Computed values

| Formula | Space group | Functional | Magnetic moment per atom [μ_B/atom] |
|---|---|---|---|
| Rb2CrCl4 | I4/mmm | PBEsol | 0.57 |